r2SCAN run on orthorhombic La3YNi4 [Pmm2] finished: g(EF) = 0.73 per eV per atom
r2SCAN run on tetragonal La2Cu4AlGe3 [P-4m2] finished: g(EF) = 0.37 per eV per atom
r²SCAN+rVV10 run on 6R-TaSe2 [R3m] finished: g(EF) = 0.50 per eV per atom
r2SCAN run on Fe2RhSi [P4mm] finished: g(EF) = 0.31 per eV per atom
r2SCAN run on CaY3Ag4 [P4/mmm] finished: g(EF) = 0.64 per eV per atom
r2SCAN run on trigonal Sr3Pd4Sn2As2 [P-3m1] finished: g(EF) = 0.26 per eV per atom
r2SCAN run on orthorhombic Zr6Co2Zn [Immm] finished: g(EF) = 0.99 per eV per atom
r2SCAN run on hexagonal In [P63/mmc] finished: g(EF) = 0.39 per eV per atom
r2SCAN run on CaZr2S4 [Cmcm] finished: g(EF) = 0.36 per eV per atom
r2SCAN run on Pd6Cu3Sn [P21/m] finished: g(EF) = 0.34 per eV per atom
r2SCAN run on orthorhombic ScRu2B3 [Cmcm] finished: g(EF) = 0.25 per eV per atom
r2SCAN run on tetragonal Sr2CuAu4Al3 [P-4m2] finished: g(EF) = 0.47 per eV per atom
r2SCAN run on monoclinic Rh3CuB2 [C2/m] finished: g(EF) = 0.44 per eV per atom
r2SCAN run on orthorhombic Mg6In5Al [Immm] finished: g(EF) = 0.35 per eV per atom
r2SCAN run on rhombohedral NiRu2PtAl4 [R-3m] finished: g(EF) = 0.37 per eV per atom
r2SCAN run on monoclinic Ti6CO2N3 [C2/m] finished: g(EF) = 0.45 per eV per atom
r2SCAN run on monoclinic NiAuSb4 [P21/c] finished: g(EF) = 0.49 per eV per atom
r2SCAN run on PtGaSb [F-43m] finished: g(EF) = 0.31 per eV per atom
r2SCAN run on tetragonal Ti2NbGe [P4/mmm] finished: g(EF) = 0.77 per eV per atom
r2SCAN run on tetragonal Ca4RhAu [P4/mmm] finished: g(EF) = 0.33 per eV per atom
r2SCAN run on Ca2MgCu3 [R-3m] finished: g(EF) = 0.49 per eV per atom
r2SCAN run on monoclinic Sr2Au5Sn2 [C2/m] finished: g(EF) = 0.39 per eV per atom
r2SCAN run on Ca4Cu2Al3 [C2/m] finished: g(EF) = 0.48 per eV per atom
r2SCAN run on tetragonal BaCuTe2S4 [I-42m] finished: g(EF) = 0.43 per eV per atom
r2SCAN run on MgPdPt4 [P21/m] finished: g(EF) = 1.03 per eV per atom
r2SCAN run on trigonal Ni10ZnP3 [P-3m1] finished: g(EF) = 0.46 per eV per atom
r2SCAN run on ScPdAuAl [F-43m] finished: g(EF) = 0.46 per eV per atom
r²SCAN+rVV10 run on tetragonal La2AgBi4 [P-4m2] finished: g(EF) = 0.49 per eV per atom
r2SCAN run on trigonal Sc3P2Te [P-3m1] finished: g(EF) = 0.25 per eV per atom
r2SCAN run on tetragonal Sc5Pt4Al [P4/mmm] finished: g(EF) = 0.55 per eV per atom
r²SCAN+rVV10 run on tetragonal Pb3SnSe4 [P4/mmm] finished: g(EF) = 0.004 per eV per atom
r2SCAN run on trigonal BaAu2Ga2Sn [P-3m1] finished: g(EF) = 0.39 per eV per atom